DFT results

At the DFT-HSE06 level, monoclinic Cd3Zn4SSe6 (Cm) (+1.5% uniaxial strain along [010]) shows a distance from Se to its farthest first-shell neighbor of 2.655 Å and an average transverse strain of -0.462 %.

At the r²SCAN+D3(BJ) level, MoSe2 (P21/m) (-1.2% biaxial strain in the (001) plane) shows a distance from Se to its farthest first-shell neighbor of 2.624 Å and a strain along the (001) plane normal of 1.332 %.